RuF₂I₂ (Cmmm); HISS (remark: not the ground state); magnetic moment: 2.0 μB/formula unit
CrAlPtSe₄ (P3m1); r²SCAN+rVV10 (remark: the magnetic order is undecided); total magnetic moment per formula unit: 0.94 μB
FeLi₂F₄ (C2/m); r²SCAN+U (remark: the magnetic order is undecided); total spin moment: 4.00 μB/formula unit
H4Pb2CuO4Br2 (P4mm); TASK (remark: another spin order may be lower); total spin moment: 1.00 μB/formula unit
ReWSe₃Te (P3m1); r²SCAN (remark: another spin order may be lower); net magnetic moment per f.u.: 0.88 μB
Ca₄LaO(BO₃)₃ (lanthanum calcium oxyborate) (Cm); r²SCAN; magnetic moment: 0.00 μB/formula unit
SrMn2P2 (P-3m1); r²SCAN (remark: other calculations of this phase find no net moment); total spin moment: 5.05 μB/formula unit
Nb₅Eu₂O₉ (P4/mmm); GGA-PBE; total magnetic moment: 13.82 μB/formula unit